DFT results

Formula; Space group; Case; Functional; Remark; Defect formation energy E^f for a mid-gap Fermi level [eV]
InTa(PO4)2(SO4); Cc; Ta on In's site, in the growth that favours it most; r²SCAN with HSE06 band edges; further charges may be stable; -0.39